dhcp praseodymium in P6₃/mmc by r²SCAN → volume of the unit cell (4 atoms) 146.3 Å³
W₃PN₂ in P6̄2c by SevenNet-l3i5 (machine-learned potential) → volume of the unit cell (12 atoms) 139.8 Å³, volume per atom 11.65 Å³
Cs3InP2 in P-1 by r²SCAN+rVV10 → volume of the unit cell (Z = 8) 1801 Å³
Mn2Co3As in P-3m1 by r²SCAN → volume of the unit cell (6 atoms) 70.08 Å³
TaB in Fm-3m by GGA-PBE → volume of the unit cell 97.32 Å³, number of formula units Z 4
CSi₁₁ in P3m1 by LDA → volume of the unit cell 215.4 Å³, number of atoms in the cell 12
CuAl₃P₂Se₂ in P4̄m2 by r²SCAN+rVV10 → volume of the unit cell 167.1 Å³, number of formula units Z 1, volume per atom 20.89 Å³
TiSnMoO₇ in P2₁/c by r²SCAN+rVV10 → volume of the unit cell (40 atoms) 462.8 Å³, volume per atom 11.57 Å³
CaAs in P-62m by r²SCAN+rVV10 → volume of the unit cell (12 atoms) 312.5 Å³
NaLuHgF₆ in P6̄2c by PBE0 → volume of the unit cell 218.0 Å³, number of formula units Z 2
Al₃BP₃As in Pmm2 by LDA → volume of the unit cell (Z = 1) 144.5 Å³
WMo₂C₃ in Cm by HSE12 → volume of the unit cell (12 atoms) 121.6 Å³
Li₂CuSn₂ in I4₁/amd by r²SCAN → volume of the unit cell 376.2 Å³, number of formula units Z 4
HgBe₄Te₅ in I4̄m2 by r²SCAN → volume of the unit cell 498.2 Å³, number of atoms in the cell 20
ZnMoN2 in P-6m2 by r²SCAN → volume of the unit cell (Z = 2) 84.56 Å³, volume per atom 10.57 Å³
UCoGa₅ in P4/mmm by GGA-PBEsol → volume of the unit cell (7 atoms) 115.1 Å³, volume per atom 16.45 Å³